First-principles data

1. VMo2 (C2/m), (001) surface, 4.4 Å film: HSE06 hybrid DFT density of states N(E) averaged over approximately E$_F$ ± 0.2 eV 0.971 states/eV per atom
2. ScPt$_2$Zn$_2$Ga$_2$ intermetallic (R$\bar{3}$m): TM density of states N(E) averaged over approximately E$_F$ ± 0.2 eV 0.372 states/eV per atom
3. FeCoNi2 (P-3m1): r2SCAN+rVV10 density of states N(E) averaged over approximately E$_F$ ± 0.2 eV 0.893 states/eV per atom, mean carrier speed at the Fermi energy 3.345 10⁵ m/s, spin polarization ratio near the Fermi energy -69.35 %, largest local spin magnetic moment μ$_{spin}$ 2.890 μ_B
4. hcp Fe: WC density of states N(E) averaged over approximately E$_F$ ± 0.2 eV 1.167 states/eV per atom, mean carrier speed at the Fermi energy 3.714 10⁵ m/s
5. Zn3AgCu2 (P4/mmm): HSE06 hybrid DFT (remark: doubtful: it relaxed to a cell whose proportions differ from the given one's by over 8%) density of states N(E) averaged over approximately E$_F$ ± 0.2 eV 0.224 states/eV per atom
6. W2NbIr (P42/mmc): WC density of states N(E) averaged over approximately E$_F$ ± 0.2 eV 1.139 states/eV per atom
7. ReMo$_2$SSe$_5$ (Cm), at 4 GPa: OFR2 density of states N(E) averaged over approximately E$_F$ ± 0.2 eV 0.451 states/eV per atom
8. NbPd$_4$ intermetallic (I4/m): DFT (PBEsol) density of states N(E) averaged over approximately E$_F$ ± 0.2 eV 0.782 states/eV per atom, VRH shear modulus G 79.52 GPa, Hill-averaged Young's modulus 212.7 GPa, C11 304.7 GPa, C12 158.1 GPa, C13 187.6 GPa
9. Cd$_5$S$_2$Te$_3$ (R$\bar{3}$m): SOGGA density of states N(E) averaged over approximately E$_F$ ± 0.2 eV 0.283 states/eV per atom
10. VCr$_2$ intermetallic (P2$_1$/m), lattice fixed to that of VMo$_2$: SCAN density of states N(E) averaged over approximately E$_F$ ± 0.2 eV 0.915 states/eV per atom
11. CuBa$_2$O$_2$Cl$_2$ (I4/mmm), lattice fixed to that of Sr$_2$CuO$_2$Cl$_2$: DFT-LDA density of states N(E) averaged over approximately E$_F$ ± 0.2 eV 0.122 states/eV per atom
12. Y3NiZn2Al3 (P-62m): vdW-DF2 density of states N(E) averaged over approximately E$_F$ ± 0.2 eV 0.713 states/eV per atom
13. PbSi$_3$ (lead silicide) (C2/m): r2SCAN meta-GGA density of states N(E) averaged over approximately E$_F$ ± 0.2 eV 0.060 states/eV per atom
14. YPtPdIn intermetallic (F$\bar{4}$3m): DFT-LDA density of states N(E) averaged over approximately E$_F$ ± 0.2 eV 0.461 states/eV per atom, mean carrier speed at the Fermi energy 7.059 10⁵ m/s
15. Li$_2$Cu intermetallic (P4/mmm), lattice fixed to that of Ag$_2$Cu: WC density of states N(E) averaged over approximately E$_F$ ± 0.2 eV 0.383 states/eV per atom
16. Sc$_2$NbSi$_2$ (scandium niobium silicide) (P4/mbm): r2SCAN+SOC density of states N(E) averaged over approximately E$_F$ ± 0.2 eV 0.726 states/eV per atom
17. Ga2Bi2S5 (P-3m1): r2SCAN+rVV10 density of states N(E) averaged over approximately E$_F$ ± 0.2 eV 0.145 states/eV per atom
18. Hf$_2$MoAs$_6$ (hafnium molybdenum arsenide) (C222), lattice fixed to that of Nb$_2$MoAs$_6$: r2SCAN+rVV10 density of states N(E) averaged over approximately E$_F$ ± 0.2 eV 0.617 states/eV per atom
19. 4H-Ag (P6$_3$/mmc), under uniaxial strain of -3% in the [0001] direction: revTPSS density of states N(E) averaged over approximately E$_F$ ± 0.2 eV 0.270 states/eV per atom, mean carrier speed at the Fermi energy 13.54 10⁵ m/s
20. Rh$_4$Zn$_3$Sb (rhodium zinc antimonide) (I4/mmm), (100) surface, t$_{film}$ = 4.3 Å: r2SCAN+D3(BJ) density of states N(E) averaged over approximately E$_F$ ± 0.2 eV 0.722 states/eV per atom
21. YFeB (yttrium iron boride) (P4/nmm): vdW-DF-cx density of states N(E) averaged over approximately E$_F$ ± 0.2 eV 1.024 states/eV per atom, spin polarization ratio near the Fermi energy -17.46 %, largest local spin magnetic moment μ$_{spin}$ 0.720 μ_B
22. ScTiIr$_2$ intermetallic (Cmmm), lattice fixed to that of ScHfIr$_2$: r2SCAN meta-GGA density of states N(E) averaged over approximately E$_F$ ± 0.2 eV 0.606 states/eV per atom, mean carrier speed at the Fermi energy 4.149 10⁵ m/s, polarization-averaged intraband plasma energy 4.496 eV, ρ × λ (directional average) 12.35 10⁻¹⁶ Ω m²
23. FePd$_6$Ir intermetallic (P4/mmm): DFT-LDA density of states N(E) averaged over approximately E$_F$ ± 0.2 eV 1.380 states/eV per atom, spin polarization ratio near the Fermi energy -7.25 %, largest local spin magnetic moment μ$_{spin}$ 3.207 μ_B
24. Y$_2$RuAgC (yttrium ruthenium silver carbide) (P4/mmm): optB88-vdW density of states N(E) averaged over approximately E$_F$ ± 0.2 eV 0.464 states/eV per atom